rSCAN gives simple cubic Sn a volume of the conventional unit cell (1 atom) of 28.60 Å³.

r2SCAN+rVV10 predicts that triclinic C6H20CuN4O6 (P-1, triclinic) has a unit cell volume (Z = 1) of 294.9 Å³.

GGA-PBEsol predicts that triclinic N15 Na3 Rb2 (P-1, triclinic) has a cell volume of 344.4 Å³ and a number of formula units Z of 1.

MACE-MPA-0 (machine-learned potential) gives KAuSeS (I4/m) a unit cell volume (32 atoms) of 916.2 Å³.

r²SCAN predicts that monoclinic O4 Sc1 Ta1 (C2/c, monoclinic) has a unit cell volume (24 atoms) of 265.8 Å³.

LDA gives hexagonal B1 P1 (P6_3/mmc, hexagonal) a volume of the unit cell (4 atoms) of 62.37 Å³.

r²SCAN gives tetragonal Al7 Mo3 V2 Zn8 (I4/mmm, tetragonal) a unit-cell volume (40 atoms) of 569.2 Å³.

GGA-PBEsol predicts that As2SSe2 (Immm) has a volume of the conventional unit cell (10 atoms) of 214.2 Å³ and a volume per atom of 21.42 Å³.